{"compound": "Mg3ZnSe4", "space_group": "Amm2", "system": "+2% biaxial strain in the (010) plane, other dimensions held", "method": "r2SCAN", "calculated lowest direct band-gap energy E_dir [eV]": 2.519}
{"compound": "LiPbRhZr", "space_group": "F-43m", "system": "using the LiZrRhSn cell parameters", "method": "HSE06", "calculated lowest direct band-gap energy E_dir [eV]": 2.432}
{"compound": "Mg2PbTe4Zn", "space_group": "Cm", "method": "PBEsol", "calculated lowest direct band-gap energy E_dir [eV]": 1.539}
{"compound": "L21 AlFe2Ta", "system": "at 8 GPa", "method": "LC-ωPBE", "calculated lowest direct band-gap energy E_dir [eV]": 6.484}
{"compound": "AsRhSe", "space_group": "P213", "system": "at 10 GPa", "method": "r2SCAN", "calculated lowest direct band-gap energy E_dir [eV]": 1.645}
{"compound": "AsF4", "space_group": "P1", "system": "at 4.5 GPa", "method": "evGW0@r²SCAN", "calculated lowest direct band-gap energy E_dir [eV]": 8.939}
{"compound": "pyrite-type GeN2", "space_group": "Pa-3", "method": "PBEsol+D3(BJ)", "calculated lowest direct band-gap energy E_dir [eV]": 3.166}
{"compound": "MgSiF6", "space_group": "Fm-3m", "method": "LDA", "calculated lowest direct band-gap energy E_dir [eV]": 7.470}
{"compound": "K3RhClF5", "space_group": "Cm", "method": "r2SCAN", "calculated lowest direct band-gap energy E_dir [eV]": 2.562}
{"compound": "CsRbS", "space_group": "F-43m", "method": "HLE17", "calculated lowest direct band-gap energy E_dir [eV]": 3.677}
{"compound": "AuScTe2", "space_group": "R-3m", "method": "r²SCANh", "calculated lowest direct band-gap energy E_dir [eV]": 1.637}
{"compound": "O6PbSc2Ti", "space_group": "R3", "system": "+3.6% equibiaxial strain in (0001)", "method": "LDA+U", "calculated lowest direct band-gap energy E_dir [eV]": 2.635}
{"compound": "Ga3N8Sc5", "space_group": "R-3m", "method": "HSE06", "calculated lowest direct band-gap energy E_dir [eV]": 2.798, "orientationally averaged effective hole mass (harmonic average) [m0]": 0.651}
{"compound": "CH7Ga3O", "space_group": "P-1", "system": "-3.6% equibiaxial strain in (010)", "method": "r²SCAN0", "calculated lowest direct band-gap energy E_dir [eV]": 4.689}
{"compound": "CdN3", "space_group": "P21/c", "system": "at 12 GPa", "method": "HSE06+D3", "calculated lowest direct band-gap energy E_dir [eV]": 1.054}
{"compound": "Li2MgSe4Si", "space_group": "I-4", "method": "LDA", "calculated lowest direct band-gap energy E_dir [eV]": 2.776}
{"compound": "MgO6V2", "space_group": "C2/m", "system": "at 16 GPa", "method": "HSE06", "calculated lowest direct band-gap energy E_dir [eV]": 3.941}
{"compound": "NaO2Sb", "space_group": "C2/c", "method": "HSE06", "remark": "doubtful: it relaxed to a cell whose proportions differ from the given one's by over 8%", "calculated lowest direct band-gap energy E_dir [eV]": 2.569, "orientationally averaged effective hole mass (harmonic average) [m0]": 0.977}
{"compound": "C7H3ClN2O2", "space_group": "P-1", "system": "+0.8% uniaxial strain along [010]", "method": "HSE06+D3", "calculated lowest direct band-gap energy E_dir [eV]": 3.908}
{"compound": "BiCaI6K", "space_group": "P312", "method": "DD-PBE0", "calculated lowest direct band-gap energy E_dir [eV]": 4.377}
{"compound": "CLiNO", "space_group": "Cmcm", "method": "LDA", "calculated lowest direct band-gap energy E_dir [eV]": 5.321}
{"compound": "AuS3SnY", "space_group": "Cmcm", "system": "-0.75% equibiaxial strain in (001)", "method": "WC", "calculated lowest direct band-gap energy E_dir [eV]": 0.894}
{"compound": "S8TiZr3", "space_group": "R-3m", "system": "at 3 GPa", "method": "HSE06+D3", "calculated lowest direct band-gap energy E_dir [eV]": 0.909}
{"compound": "H6MgSn", "space_group": "R-3", "method": "DD-PBE0", "calculated lowest direct band-gap energy E_dir [eV]": 2.339}